Computed values

Within PET-OMAD-S (machine-learned potential), AgCu₅ (P4/mmm, no. 123) (ε_[110] = +1.5%, uniaxial) is found to have an atomic volume of 12 Å3/atom. Within r²SCAN, Sr₄Sc₄In₃Ga (I4mm, no. 107) (ε_[110] = -1%, uniaxial) is found to have an atomic volume of 31 Å3/atom. Within r²SCAN, Ca3IrO6 (R-3) is found to have an atomic volume of 14 Å3/atom. Within r²SCAN, Cr2AlC MAX phase (P63/mmc) is found to have an atomic volume of 11 Å3/atom.